Calculated properties

SrWNiP2 (I-4m2) was studied in r²SCAN, where its absorptive part of the interband relative permittivity at 3 eV equals 9.3 and its absorptive part of the interband relative permittivity at 5 eV equals 7.0.
Within r²SCAN, Ag8InGa4 (C2/m) is found to have an absorptive part of the interband relative permittivity at 0.5 eV of 136, an absorptive part of the interband relative permittivity at 0.75 eV of 89, an absorptive part of the interband relative permittivity at 1 eV of 53, an absorptive part of the interband relative permittivity at 1.25 eV of 32, an absorptive part of the interband relative permittivity at 1.5 eV of 24 and an absorptive part of the interband relative permittivity at 2 eV of 16.
Within r²SCAN, Ba2Pt6SnAs (C2/m) is found to have an absorptive part of the interband relative permittivity at 0.5 eV of 42, an absorptive part of the interband relative permittivity at 0.75 eV of 31, an absorptive part of the interband relative permittivity at 1 eV of 28, an absorptive part of the interband relative permittivity at 1.25 eV of 23, an absorptive part of the interband relative permittivity at 1.5 eV of 22 and an absorptive part of the interband relative permittivity at 2 eV of 20.
AgAu4Zn3 (P4/mmm) was studied in r²SCAN, where its absorptive part of the interband relative permittivity at 3 eV equals 6.6 and its absorptive part of the interband relative permittivity at 5 eV equals 4.3.
AcAmN2 (R-3m) was studied in r²SCAN, where its absorptive part of the interband relative permittivity at 0.5 eV equals 17, its absorptive part of the interband relative permittivity at 0.75 eV equals 11, its absorptive part of the interband relative permittivity at 1 eV equals 11, its absorptive part of the interband relative permittivity at 1.25 eV equals 9.6, its absorptive part of the interband relative permittivity at 1.5 eV equals 8.5 and its absorptive part of the interband relative permittivity at 2 eV equals 6.1.
Within r²SCAN, Cu3S2 (Cm) is found to have an absorptive part of the interband relative permittivity at 3 eV of 1.7 and an absorptive part of the interband relative permittivity at 5 eV of 8.0.
Within r²SCAN, Rh3Te2 (Cmcm) is found to have an absorptive part of the interband relative permittivity at 3 eV of 13 and an absorptive part of the interband relative permittivity at 5 eV of 7.6.
Within r²SCAN, Nb2V3Al (P6_3/mmc) is found to have an absorptive part of the interband relative permittivity at 3 eV of 19 and an absorptive part of the interband relative permittivity at 5 eV of 13.
SrYSb (I4/mmm) was studied in r2SCAN+rVV10, where its absorptive part of the interband relative permittivity at 3 eV equals 10 and its absorptive part of the interband relative permittivity at 5 eV equals 7.4.
Sc3Ni3Zn8 (Immm) was studied in r²SCAN, where its absorptive part of the interband relative permittivity at 0.5 eV equals 104, its absorptive part of the interband relative permittivity at 0.75 eV equals 68, its absorptive part of the interband relative permittivity at 1 eV equals 44, its absorptive part of the interband relative permittivity at 1.25 eV equals 33, its absorptive part of the interband relative permittivity at 1.5 eV equals 27 and its absorptive part of the interband relative permittivity at 2 eV equals 16.
Ti2Pd5Pt5 (C2/m) was studied in r²SCAN, where its absorptive part of the interband relative permittivity at 3 eV equals 21 and its absorptive part of the interband relative permittivity at 5 eV equals 5.6.
Within r²SCAN, ordered In0.75Ga0.25 (Cmcm) is found to have an absorptive part of the interband relative permittivity at 0.5 eV of 202, an absorptive part of the interband relative permittivity at 0.75 eV of 111, an absorptive part of the interband relative permittivity at 1 eV of 75, an absorptive part of the interband relative permittivity at 1.25 eV of 53, an absorptive part of the interband relative permittivity at 1.5 eV of 35 and an absorptive part of the interband relative permittivity at 2 eV of 15.